a-Si₃₀.₉Ca₈.₃B₄.₃O₁₆.₄N₄₀.₁ by r²SCAN+rVV10 (remark: a learned potential made the glass) → vibrational entropy (300 K) 1.50 k_B per atom, E_ZPE 104 meV atom⁻¹
CsCl-type RhZn by r²SCAN → heat capacity C_v at 50 K 12.6 J/(mol K), heat capacity C_v at 100 K 31.2 J/(mol K), heat capacity C_v at 200 K 43.8 J/(mol K), heat capacity C_v at 298 K 47.0 J/(mol K), heat capacity C_v at 600 K 49.2 J/(mol K), heat capacity C_v at 1000 K 49.6 J/(mol K)